Computed values

ordered ZnGe0.5Si0.5P2 in I-42m, #121 by HSE06 -> cell volume V (16 atoms) 312.7 Å³
Tl2NpW3O12 in R-3m, #166 by r²SCAN -> volume of the conventional unit cell (hexagonal axes) 887.8 Å³, number of atoms in the cell 54